DFT results

## AlB8Mg2Ta (space group #191)
r²SCAN results
rigidity modulus: 159 GPa
elastic modulus: 375 GPa
Poisson ratio: 0.18
ρ: 5.20 g/cm³
bulk modulus under hydrostatic loading: 189 GPa
universal anisotropy factor A_U: 1.9

## Ag2La3Zn2 (space group #71)
r²SCAN results
rigidity modulus: 17.2 GPa
elastic modulus: 45.9 GPa
Poisson ratio: 0.34
ρ: 6.99 g/cm³
bulk modulus under hydrostatic loading: 44.7 GPa
universal anisotropy factor A_U: 1.3

## Hf4CN3 (space group Pm-3m)
r²SCAN results
rigidity modulus: 188 GPa
elastic modulus: 458 GPa
Poisson ratio: 0.22
ρ: 13.5 g/cm³
bulk modulus under hydrostatic loading: 275 GPa
universal anisotropy factor A_U: 0.18

## mercury tetraborate (space group #31)
r²SCAN results
rigidity modulus: 89.0 GPa
elastic modulus: 221 GPa
Poisson ratio: 0.24
ρ: 6.01 g/cm³
bulk modulus under hydrostatic loading: 143 GPa
universal anisotropy factor A_U: 1.1

## NbMn4Ga2C3 (space group R-3m)
r²SCAN results
rigidity modulus: 102 GPa
elastic modulus: 254 GPa

## Tm2GeTe (space group R-3m)
r²SCAN results
rigidity modulus: 46 GPa
elastic modulus: 113 GPa

## CNbSnTi (space group #186)
r²SCAN results
rigidity modulus: 82.3 GPa
elastic modulus: 211 GPa
Poisson ratio: 0.28
ρ: 7.38 g/cm³
bulk modulus under hydrostatic loading: 160 GPa
universal anisotropy factor A_U: 0.22

## La4MnNiO12Ti2 (space group #2)
r2SCAN+U results
rigidity modulus: 76 GPa
elastic modulus: 198 GPa

## CoOs(NH3)6(SCN)6 (space group #2)
r2SCAN+rVV10 results
rigidity modulus: 6.7 GPa
elastic modulus: 18.3 GPa
Poisson ratio: 0.36
ρ: 2.31 g/cm³
bulk modulus under hydrostatic loading: 21.9 GPa
universal anisotropy factor A_U: 1.5

## O5Pr2Ti (space group #62)
r²SCAN results
rigidity modulus: 57 GPa
elastic modulus: 149 GPa

## Zn5Se4S (space group I-4)
r2SCAN+rVV10 results
rigidity modulus: 31 GPa
elastic modulus: 81 GPa

## Sc3CoNi2 (space group P4/mmm)
r²SCAN results
rigidity modulus: 57.0 GPa
elastic modulus: 146 GPa
Poisson ratio: 0.28
ρ: 5.52 g/cm³
bulk modulus under hydrostatic loading: 110 GPa
universal anisotropy factor A_U: 0.02

## CoMn2Si (space group #139)
r²SCAN results
rigidity modulus: 102 GPa
elastic modulus: 254 GPa
Poisson ratio: 0.24
ρ: 7.15 g/cm³
bulk modulus under hydrostatic loading: 162 GPa
universal anisotropy factor A_U: 0.52

## AlAu3Cu (space group #63)
r²SCAN results
rigidity modulus: 26.7 GPa
elastic modulus: 75.6 GPa
Poisson ratio: 0.42
ρ: 14.5 g/cm³
bulk modulus under hydrostatic loading: 150 GPa
universal anisotropy factor A_U: 4.2

## Al3Ge2Sc2 (space group #12)
r²SCAN results
rigidity modulus: 65.5 GPa
elastic modulus: 159 GPa
Poisson ratio: 0.22
ρ: 4.26 g/cm³
bulk modulus under hydrostatic loading: 93.5 GPa
universal anisotropy factor A_U: 0.15

## Fe6MoTa2 (space group #186)
r²SCAN results
rigidity modulus: 111 GPa
elastic modulus: 278 GPa